Simulation summary

IrCuAl2 (Fm-3m); LDA; average DOS within approximately ±0.2 eV of the Fermi level 0.354 states/eV per atom; mean Fermi velocity ⟨vF⟩ 8.258 10⁵ m/s; shear modulus (VRH average) 51.83 GPa; modulus of elasticity (Hill average) 142.9 GPa; c11 215.2 GPa; c12 185.7 GPa
LiAuF4 (C2/c), O on F's site, site 8f at 0.11 0.1 0.68; r²SCAN with HSE06 band edges; charge-state transition level (−1/0) referenced to the VBM 3.57 eV; charge-state transition level (−1/0) under the CBM 0.77 eV
C18H13Br (P-1); r²SCAN+rVV10; E above hull 161 meV atom⁻¹; crystal binding energy relative to isolated atoms 5.31 eV per atom; D_calc 1.57 g/cc
SrCaTe2 (P4/mmm); PBEsol; lowest Γ-point phonon frequency excluding acoustic modes (imaginary reported as negative) 48.84 cm⁻¹; mean phonon thermal conductivity κph at a temperature of 300 K 6.775 W/(m·K); lattice thermal conductivity κ⊥ (normal to c) at 300 K 6.871 W/(m·K); lattice thermal conductivity κL along c at 300 K 6.585 W/(m·K); isotropic average of the lattice thermal conductivity tensor at 300 K in the absence of isotopic disorder 6.916 W/(m·K)
VZn5 (Cmmm); r2SCAN; B0 100 GPa
Lu2Mo4O15 (P2_1/c); HSE06; theoretical smallest direct band-gap energy Eg,dir 4.84 eV
LaMg5Zn2 (Immm); r2SCAN; g(EF) 0.41 per eV per atom
YS/4H-SiC(000-1) contact; r2SCAN; γ_int 1.41 J/m^2
BiInN2 (Pnma); r²SCAN+rVV10; D_calc 8.59 g/cc; E_hull (compound itself excluded from the hull) 303 meV atom⁻¹; crystal binding energy relative to isolated atoms 3.48 eV per atom
W2N (P6_3/mmc); r2SCAN (remark: without LO-TO splitting); highest-frequency Γ mode without LO–TO splitting 575 cm⁻¹
AgNCO (P2_1/m), -4.5% uniaxial strain parallel to [100]; rVV10; lowest Γ-point phonon frequency excluding acoustic modes (imaginary reported as negative) 38.19 cm⁻¹
AlWO4 (C2/m), Cl_O center, Wyckoff position 4i (0.1, 0, 0.8); DD-RSH-CAM (remark: further charges may be stable); charge-state transition level (0/+1) referenced to the VBM 2.07 eV; charge-state transition level (0/+1) under the CBM 0.90 eV